Simulation summary

Na3NiH5 (Cmcm) by r2SCAN meta-GGA => Froehlich coupling parameter of the electron polaron 1.74, electron-polaron binding energy E_b 73 meV, polaron mass for electrons 0.79 m₀, hole–LO-phonon Fröhlich coupling α_h 4.06, binding energy E_pol of a hole polaron 176 meV, hole polaron effective mass 8.0 m₀